First-principles data

## Sr$_{2}$MgAu$_{3}$Al$_{4}$ (space group #115)
r²SCAN results
σ$_{abs}$/V for a small spherical nanoparticle in water at λ = 400–700 nm: 25 μm²/μm³
σ$_{abs}$/V for a small spherical nanoparticle in water at λ = 700–1350 nm: 6.1 μm²/μm³

## CaMn$_{2}$(P$_{2}$O$_{7}$)$_{2}$ (space group #1)
r2SCAN+U and HSE06 results
remark: signs depend on the cell's orientation
piezoelectric tensor component e$_{31}$: 0.21 C/m2
piezoelectric tensor component e$_{32}$: -0.20 C/m2
piezoelectric tensor component e$_{33}$: -0.15 C/m2
piezoelectric tensor component e$_{34}$: -0.16 C/m2
piezoelectric tensor component e$_{35}$: 0.09 C/m2
piezoelectric tensor component e$_{36}$: 0.18 C/m2

## ordered Ge$_{0.125}$Si$_{0.875}$ (space group #215), conduction-band electrons
HSE06 + SOC results
(S²σ/τ)_max at room temperature: 11 ×10¹⁰ W/(m K² s)
(S²σ/τ)_max at T = 600 K: 40 ×10¹⁰ W/(m K² s)
(S²σ/τ)_max at T = 900 K: 81 ×10¹⁰ W/(m K² s)

## Ce$_{3}$Ag$_{4}$Ge$_{4}$ (space group #71)
r²SCAN results
maximum local spin magnetic moment μ$_{spin}$ within a sphere: 1.04 Bohr magnetons

## RbLiBeH4 (space group P21/m)
r²SCAN results
magnitude of C$_{Q}$(Li): 0.090 MHz
highest zero-field quadrupole resonance frequency of the Li nuclei: 0.047 MHz
electric field gradient V$_{zz}$ at Be: -0.193 ×10²¹ V/m²
η of the EFG at Be: 0.94
magnitude of C$_{Q}$(Be): 0.247 MHz
highest zero-field quadrupole resonance frequency of the Be nuclei: 0.141 MHz

## AgMg2InS4 (space group I-42m), holes
HSE06 + SOC results
(S²σ/τ)_max at room temperature: 25 ×10¹⁰ W/(m K² s)
(S²σ/τ)_max at T = 600 K: 50 ×10¹⁰ W/(m K² s)
(S²σ/τ)_max at T = 900 K: 56 ×10¹⁰ W/(m K² s)

## Mo2SbO6 (space group P42/mnm)
r2SCAN+U results
E(lowest non-altermagnetic order) − E(lowest altermagnetic order): -16.2 meV per magnetic atom

## glassy Si$_{0.82}$Zr$_{0.18}$O$_{0.49}$N
r²SCAN results
remark: a learned potential made the glass
zero-frequency dielectric constant: 10.707

## RuAl(100)/hexagonal Si$_{3}$N$_{4}$(10-10) junction
r2SCAN+rVV10 results
shortest interatomic distance across the interface: 2.14 Å
potential step due to the interface dipole: -1.18 eV

## 4H SiC(11-20) covered by ScSi(111)
r2SCAN+rVV10 with HSE06 band edges results
remark: this method failed a lab check: a barrier's change between two metals on one substrate
barrier height Φ$_{Bn}$: 1.69 eV
barrier height Φ$_{Bp}$: 1.46 eV

## Ba$_{2}$SrAs$_{4}$ (space group #43), Se substitutional on As, site 16b at 0.09 0.33 1.0
HSE06 results
charge-state transition level (+/0) referenced to the VBM: 0.54 eV
charge-state transition level (+/0) under the CBM: 0.64 eV
charge-state transition level (0/-) referenced to the VBM: 0.74 eV
charge-state transition level (0/-) under the CBM: 0.44 eV

## PbMg$_{3}$Br$_{8}$ (space group #166)
r2SCAN+rVV10 results
formation energy per atom: -1.50 eV atom⁻¹